Simulation summary

We ran r²SCAN+U and HSE06 on MnInTaO6 (space group P42nm) and found that its largest longitudinal piezoelectric stress constant is 0.40 C/m2, its maximum longitudinal piezoelectric strain coefficient is 1.5 pC/N, its max. piezo charge constant d (shear mode) is 3.4 pC/N, its hydrostatic charge coefficient d_h (absolute value) is 1.3 pC/N, its largest longitudinal open-circuit electric field per unit uniaxial stress is 8.2 mV m/N and its max. coupling kt² is 0.3 %. When dehydrated K-natrolite (Al₂K₂O₁₀Si₃) is calculated with r2SCAN, the largest longitudinal piezoelectric stress constant is 0.94 C/m2, the largest longitudinal open-circuit electric field per unit uniaxial stress is 140 mV m/N, the largest thin-film piezoelectric coefficient e_31,f is 0.34 C/m2 and the max. energy harvesting FoM is 1.4 GPa. We ran r²SCAN and PBEsol+U on Cu₄MnS₇Si₂ (space group C2, #5) and found that its largest longitudinal piezoelectric stress constant is 0.16 C/m2, its maximum longitudinal piezoelectric strain coefficient is 1.7 pC/N, its max. piezo charge constant d (shear mode) is 3.8 pC/N, its hydrostatic charge coefficient d_h (absolute value) is 0.1 pC/N, its largest longitudinal open-circuit electric field per unit uniaxial stress is 18.7 mV m/N and its max. coupling kt² is 0.2 %. We ran r²SCAN and HSE06 on La₄MnOSe₆ (space group P6₃mc, #186) and found that its largest longitudinal piezoelectric stress constant is 0.58 C/m2, its maximum longitudinal piezoelectric strain coefficient is 7.8 pC/N, its max. piezo charge constant d (shear mode) is 17.4 pC/N, its hydrostatic charge coefficient d_h (absolute value) is 3.4 pC/N, its largest longitudinal open-circuit electric field per unit uniaxial stress is 37.5 mV m/N and its max. coupling kt² is 1.5 %. We ran r2SCAN on half-Heusler titanium cobalt antimonide and found that its largest longitudinal piezoelectric stress constant is 1.57 C/m2, its maximum longitudinal piezoelectric strain coefficient is 10.4 pC/N, its max. piezo charge constant d (shear mode) is 18.0 pC/N, its hydrostatic charge coefficient d_h (absolute value) is 0.0 pC/N, its largest longitudinal open-circuit electric field per unit uniaxial stress is 36.5 mV m/N and its max. coupling kt² is 3.6 %. When ZnBeTe2 (space group Pmc21) is calculated with r²SCAN+rVV10 and r²SCAN, the largest longitudinal piezoelectric stress constant is 0.19 C/m2, the maximum longitudinal piezoelectric strain coefficient is 1.8 pC/N, the max. piezo charge constant d (shear mode) is 2.0 pC/N, the hydrostatic charge coefficient d_h (absolute value) is 0.6 pC/N, the largest longitudinal open-circuit electric field per unit uniaxial stress is 20.9 mV m/N and the max. coupling kt² is 0.3 %. When CaP₂Sr₂ (space group Cmc2₁, #36) is calculated with r²SCAN+rVV10 and r²SCAN, the largest longitudinal piezoelectric stress constant is 0.31 C/m2, the maximum longitudinal piezoelectric strain coefficient is 5.2 pC/N, the max. piezo charge constant d (shear mode) is 8.8 pC/N, the hydrostatic charge coefficient d_h (absolute value) is 1.5 pC/N, the largest longitudinal open-circuit electric field per unit uniaxial stress is 39.2 mV m/N and the max. coupling kt² is 0.9 %. We ran r²SCAN+rVV10 and r²SCAN on Mg4ZnSe5 (space group R3m) and found that its largest longitudinal piezoelectric stress constant is 0.24 C/m2, its maximum longitudinal piezoelectric strain coefficient is 4.4 pC/N, its max. piezo charge constant d (shear mode) is 8.0 pC/N, its hydrostatic charge coefficient d_h (absolute value) is 0.1 pC/N, its largest longitudinal open-circuit electric field per unit uniaxial stress is 67.2 mV m/N and its max. coupling kt² is 1.0 %.